Computed values

Within r2SCAN+U, CuSeF6 [P-1] is found to have a field gradient Vzz (Cu) of 29.4 ×10²¹ V/m², a field gradient's asymmetry (Cu) of 0.06, a quadrupole coupling size (Cu) of 156 MHz, a highest NQR line (Cu) of 78.3 MHz, a field gradient Vzz (Se) of 6.27 ×10²¹ V/m² and a field gradient's asymmetry (Se) of 0.12.
Within PET-OMAD-S (machine-learned potential), Cd2AgAlTe4 [I-42m] is found to have an elastic constant C44 of 21.87 GPa, a Poisson's ratio (Hill average) of 0.340, a longitudinal speed of sound in a polycrystal of 3.410 km/s, a transverse speed of sound in a polycrystal of 1.680 km/s and an elastic Debye temperature of 176.8 K.
Within vdW-DF3-opt2, Cu2MnAl Heusler alloy is found to have a spin moment of Mn of 3.29 μB. In experiments on it, the ordered moment is 4 μB (Heusler, for Mn).
Within DFT (PBEsol), the (100) surface of In4AlSb5 [I-4m2] (6.9 Å film) is found to have a surface electron affinity of 4.59 eV.
Within r2SCAN+rVV10, CuSbTe2 [Pna21] is found to have a quadrupole coupling size (Sb) of 146 MHz and a highest NQR line (Sb) of 40.2 MHz.
Within r2SCAN with HSE06 band edges, Y on Ca's site in CaCrO4 [I41/amd] (in the growth that favours it most) (remark: further charges may be stable; Its formation energy is below zero at every Fermi level, so either the crystal takes up this defect in bulk, or a competing phase that would limit it isn't listed) is found to have a formation energy with Fermi level in mid gap of -0.98 eV.
the niobium cobalt platinum silicide NbCoPtSi2 [I-4m2] was studied in DFT (PBEsol), where its lowest optical phonon at the zone centre (negative if imaginary) equals 97.73 cm⁻¹.
Within r2SCAN meta-GGA, LiCePO [P4/nmm] is found to have an energy above hull of 38 meV/atom, a cohesive energy of 5.08 eV/atom and a density of 4.99 g/cm³.
MoSTe [Cm] (under uniaxial strain of -3% in the [010] direction) was studied in rVV10 (remark: without LO-TO splitting), where its highest zone-center phonon frequency equals 391 cm-1.
AgBiSCl2 [Cmcm] was studied in r2SCAN with HSE06 band edges, where its n type limit below conduction band equals 0.57 eV.
Within r2SCAN+U+rVV10, C4H12Cu3Mo2N2O10 [P-1] is found to have a bulk over shear modulus of 2.09, a longitudinal sound speed of 4.96 km/s, a transverse sound speed of 2.68 km/s, a mean sound speed of 3.00 km/s, a Debye temperature of 431 K and a minimum lattice thermal conductivity of 1.3 W/(m K).
Within r2SCAN meta-GGA, the calcium gold scandium selenide CaAuScSe3 [P2_1/m] is found to have a states at Fermi level with spin-orbit coupling of 0.03 per eV per atom.
the copper iron indium selenide Cu2FeInSe4 [I-42m] was studied in r2SCAN meta-GGA, where its distance to the next valence band of its spin equals 0.09 eV.
Mg3ZrCu4 [R-3m] was studied in r2SCAN meta-GGA, where its volume equals 15.8 Å³/atom.
O on Te's site in LaGaTe2 [P21/m] (site 2e at 0.7 0.25 0.42, in the growth that favours it most) was studied in r2SCAN+rVV10 with HSE06 band edges (remark: further charges may be stable), where its formation energy with Fermi level at valence band top (charge +2) equals 2.27 eV, its formation energy with Fermi level at valence band top (charge 0) equals 2.06 eV, its formation energy with Fermi level at valence band top (charge -1) equals 3.23 eV, its formation energy with Fermi level at valence band top (charge -2) equals 4.39 eV, its formation energy with Fermi level at valence band top (charge -3) equals 5.84 eV and its formation energy with Fermi level at valence band top (charge -4) equals 7.36 eV.
Within r2SCAN meta-GGA, Cu2HgSnTeS3 [Cm] is found to have an elastic constant (C44) of 28.5 GPa, an elastic constant (C55) of 32.5 GPa, an elastic constant (C66) of 14.1 GPa, an elastic constant (C15) of -0.9 GPa, an elastic constant (C25) of -0.1 GPa and an elastic constant (C35) of -0.2 GPa.